First-principles data

AsGaLa$_2$Ni$_2$ (Imm2) was studied in optB88-vdW, where its unit cell volume (Z = 2) equals 254.9 Å³.
Within rev-vdW-DF2, AuSc$_2$Zr$_2$ (I4/mmm) is found to have a unit-cell volume of 213.6 Å³ and a number of atoms in the cell of 10.
FeMn$_2$Nb$_3$ (P4/mmm) was studied in PBEsol, where its volume of the conventional unit cell equals 83.18 Å³, its number of atoms in the cell equals 6 and its volume per atom equals 13.86 Å³.
Within r2SCAN+D3(BJ), bcc Ar (Im-3m) (remark: doubtful: two programs disagree under rVV10) is found to have a unit cell volume (2 atoms) of 76.15 Å³.
Cs6AuSbTe (P212121) was studied in r2SCAN+rVV10, where its unit-cell volume (Z = 4) equals 1747 Å³.
Within r2SCAN, Ta4V8H5 (P-6m2) is found to have a unit-cell volume of 193.6 Å³ and a number of atoms in the cell of 17.
zinc antimonate (P-31m) was studied in LDA, where its volume of the conventional unit cell (Z = 1) equals 100.2 Å³.
Within r2SCAN+U, AgCl$_6$MnRh (P-31c) is found to have a unit-cell volume of 403.7 Å³, a number of atoms in the cell of 18 and a volume per atom of 22.43 Å³.
As$_3$Mg$_6$P (R-3m) was studied in LDA, where its unit cell volume (hexagonal axes, 30 atoms) equals 682.2 Å³.
Within r2SCAN, InN$_2$Sc (R-3m) is found to have a unit cell volume (hexagonal axes, 12 atoms) of 143.9 Å³.
low quartz (silicon dioxide) was studied in revPBE, where its cell volume equals 120.2 Å³ and its number of atoms in the cell equals 9.
Ag$_3$Cu$_3$La$_4$Pt$_2$ (Fmm2) was studied in PBEsol, where its volume of the conventional unit cell (Z = 4) equals 1049 Å³ and its volume per atom equals 21.85 Å³.
Within PBEsol, Pd$_5$Te (C2/m) is found to have a unit-cell volume (Z = 4) of 377.3 Å³.
Within PBE, CCu$_3$Hg (Pm-3m) is found to have a unit-cell volume (5 atoms) of 64.42 Å³.
Within r2SCAN, BaYCuTe3 (Cmcm) is found to have a unit cell volume of 757.2 Å³ and a number of atoms in the cell of 24.
ZnCuSi (F-43m) was studied in SCAN+rVV10, where its volume of the conventional unit cell (Z = 4) equals 175.1 Å³ and its volume per atom equals 14.59 Å³.
Within r2SCAN, SSe$_2$Zn$_3$ (P-3m1) is found to have a unit cell volume (Z = 1) of 107.4 Å³.
Within PBE, tantalum diarsenide (C2/m) is found to have a unit cell volume of 220.1 Å³, a number of atoms in the cell of 12 and a volume per atom of 18.34 Å³.
Within MACE-MPA-0+D3(BJ) (machine-learned potential), C$_5$H$_9$NSe$_3$S (P1) is found to have a unit cell volume of 268.1 Å³ and a number of atoms in the cell of 19.
Within r2SCAN, ClO$_7$Rb$_2$ (Amm2) is found to have a cell volume V of 344.0 Å³, a number of formula units Z of 2 and a volume per atom of 17.20 Å³.
Within r2SCAN+D3(BJ), Cu$_3$Nb$_2$S$_8$ (P-3m1) is found to have a unit-cell volume (Z = 1) of 278.3 Å³.
rock-salt NaCl (Fm-3m) was studied in PW91, where its unit cell volume equals 185.2 Å³ and its number of atoms in the cell equals 8.
Within r2SCAN+rVV10, BiK$_2$O$_6$Ta (Fm-3m) is found to have a unit-cell volume of 535.2 Å³ and a number of atoms in the cell of 40.
Within HSE06, Ba$_6$N$_6$OTc$_2$ (R-3) is found to have a volume of the conventional unit cell (hexagonal axes, Z = 3) of 1003 Å³.